DFT results

Q: What does SevenNet-l3i5 (machine-learned potential) give for ordered W0.5Mo0.5O3 [P4/nmm]?
A: The unit-cell volume (16 atoms) is 233.6 Å³ and the volume per atom is 14.60 Å³.

Task: estimate the HSE result for MgYPdSi2 [F222].
Answer: unit-cell volume (20 atoms) 355.5 Å³ and volume per atom 17.78 Å³